CaMg2Zn6 (space group P6/mmm) | DFT-r2SCAN | unit-cell volume: 163.1 Å³ | number of formula units Z: 1
Ga3AlP4 (space group I-42m) | DFT-PBE | unit-cell volume: 679.7 Å³ | number of formula units Z: 4
SnSi9 (space group R3m) | DFT-PBEsol | unit-cell volume (hexagonal axes): 638.7 Å³ | number of formula units Z: 3 | volume per atom: 21.29 Å³
CsAuO2 (space group Cmcm) | r2SCAN+rVV10 | unit-cell volume (16 atoms): 376.3 Å³
epsilon-Ni3N | DFT-r2SCAN | unit-cell volume: 76.80 Å³ | number of atoms in the cell: 8
Hg4OF6 (space group P63mc) | DFT-r2SCAN | unit-cell volume (Z = 2): 315.7 Å³ | volume per atom: 14.35 Å³
CSe2 (space group P42/mnm) | optB86b-vdW | unit-cell volume: 178.2 Å³ | number of formula units Z: 2
SrCdSn (space group P63mc) | DFT-r2SCAN | unit-cell volume: 175.6 Å³ | number of formula units Z: 2